Simulation summary

* YPd2Ga in R-3m: r²SCAN ΔE_f -0.9 eV atom⁻¹
* monoclinic VS4(11-1) covered by face-centered cubic Pt(110): r²SCAN+rVV10 (remark: this method failed a lab check: work of separation) W_sep 1.89 J m⁻²
* hexagonal CrMnP2 in P6_3/mmc: r²SCAN-L near-Fermi-level density of states (DOS, window half-width ≈ 0.2 eV) 0.588 states/eV per atom, spin polarization near the Fermi level -6.19 %, largest local magnetic moment (spin contribution) 2.120 μB
* orthorhombic NiPt3Co4 in Immm: r²SCAN volume 13 Å3/atom
* α-Al2O3 in R-3c, Ge on Al's site next to Mg on Al's site: r²SCAN (0/2−) charge transition level above the VBM 5.30 eV
* rhombohedral Ti3PtS8 in R-3m: r²SCAN + spin-orbit coupling (remark: The undoped crystal's own electrons and holes change the coefficient by 10 μV/K or more up to 10¹⁹ per cm³ at 600 K and up to 10²⁰ at 900 K, and the second set's often at heavier doping and lower temperature too. Those values hang on the gap, and on giving electrons and holes the same relaxation time. r2SCAN usually makes a gap too narrow. HSE06 gives these bands a gap of 0.74 eV) intrinsic a-axis thermopower at 300 K 158 μV K⁻¹, intrinsic a-axis thermopower at 600 K 104 μV K⁻¹, intrinsic a-axis thermopower at 900 K 74 μV K⁻¹, Seebeck tensor component S_cc at 300 K without doping -290 μV K⁻¹, Seebeck tensor component S_cc at 600 K without doping -260 μV K⁻¹, Seebeck tensor component S_cc at 900 K without doping -170 μV K⁻¹
* tetragonal CsMgRbF4 in I4mm, lattice parameters set to RbMgTlF4 values: HSE12 theoretical band gap 9.2 eV
* C10H10MnN8O6 in P-1: r²SCAN+rVV10 N_V (300 K) 9.4e+20 cm⁻³, energy separation to the next valence band of the same spin 0.13 eV, energy distance to the opposite-spin VBM 1.24 eV
* trigonal VHf2S3Te3 in P3m1: rVV10 compression modulus 32 GPa
* monoclinic C10H8B2N4F4 in C2/m: r²SCAN+rVV10 average Bader volume of C 9.9 Å³, average Bader volume of H 6.0 Å³, average Bader volume of B 1.2 Å³, average Bader volume of N 11.6 Å³, average Bader volume of F 16.6 Å³
* rhombohedral CdMgO2 in R-3m, CB electrons: r²SCAN + spin-orbit coupling thermopower at 900 K for a doping level of 1e+18 cm⁻³ -464 μV K⁻¹, thermopower at 900 K for a doping level of 1e+19 cm⁻³ -270 μV K⁻¹, thermopower at 900 K for a doping level of 1e+20 cm⁻³ -106 μV K⁻¹
* tetragonal Rh4HfCa3 in P4/mmm: r²SCAN compression modulus 94 GPa
* cubic InScMgCa in F-43m, Y(Sc), substituted fraction x = 1/8: r²SCAN substitution energy E_sub -0.2 eV
* triclinic K2Sb2SSe3 in P1, 4 GPa: HSE06 volume 27 Å3/atom
* triclinic Zr2ON2 in P1: r²SCAN conduction-band effective mass at 9° from [11−1] 0.68 m_e, conduction-band effective mass at 27° from [101] 0.70 m_e, effective mass of electrons (21° from the normal to the a–c plane) 0.76 m_e
* rhombohedral Zn4MgS4Se in R3m, (0001) biaxial strain, ε = +1%: r²SCAN softest optical mode frequency at q = 0 (negative if unstable) 43.68 cm^-1, mean clamped-ion dielectric constant 5.226, directionally averaged long-wavelength refractive index 2.286, Δn (n_e − n_o) -0.035